Computed values

Q: What does r2SCAN+U give for BaMnB2O5 [P21/c]?
A: The root-mean-square displacement of Ba along one axis at 0 K is 0.037 Å, the root-mean-square displacement of Mn along one axis at 0 K is 0.044 Å, the root-mean-square displacement of B along one axis at 0 K is 0.054 Å and the root-mean-square displacement of O along one axis at 0 K is 0.061 Å.

Q: What does r2SCAN+rVV10 give for Cs$_2$Mn$_3$Se$_4$ [Ibam]?
A: The root-mean-square displacement of Cs along one axis at 0 K is 0.048 Å, the root-mean-square displacement of Mn along one axis at 0 K is 0.049 Å and the root-mean-square displacement of Se along one axis at 0 K is 0.047 Å.

Q: What does r2SCAN+U give for LaCr$_3$(BO$_3$)$_4$ [R32]?
A: The root-mean-square displacement of La along one axis at 0 K is 0.035 Å, the root-mean-square displacement of Cr along one axis at 0 K is 0.036 Å, the root-mean-square displacement of B along one axis at 0 K is 0.050 Å and the root-mean-square displacement of O along one axis at 0 K is 0.055 Å.

Task: estimate the DFT-r2SCAN result for Gd$_2$Ge$_2$O$_7$ [P4$_1$2$_1$2].
Answer: root-mean-square displacement of Gd along one axis at 0 K 0.031 Å, root-mean-square displacement of Ge along one axis at 0 K 0.035 Å and root-mean-square displacement of O along one axis at 0 K 0.059 Å